Crystal & Symmetry & Method & Remark & Formation energy from the elements [eV per atom] & measured \\
\hline
AlKF$_4$ & P4/mbm & r2SCAN & - & -3.6 & - \\
V$_3$TaSe$_8$ & P$\bar{6}$m2 & r2SCAN+rVV10 & - & -0.9 & - \\
SnMgF$_6$ & P$\bar{3}$1c & LDA & doubtful: it includes the strain energy of another functional's geometry & -3.1 & - \\
Hg$_4$AgSbTe$_3$ & P$\bar{4}$3m & r2SCAN+rVV10 & - & 0.0 & - \\
NpLiKBr$_5$ & C2/c & r2SCAN+U & - & -1.9 & - \\
W$_2$CrV$_3$ & Amm2 & WC & doubtful: it includes the strain energy of another functional's geometry & -0.1 & - \\
monoclinic NiP$_2$ & - & r2SCAN & - & -0.4 & formation enthalpy -129.3 kJ/mol (298 K, relative to white phosphorus) \\
PtLa$_2$Si$_3$ & Imm2 & LDA & doubtful: it includes the strain energy of another functional's geometry & -1.0 & - \\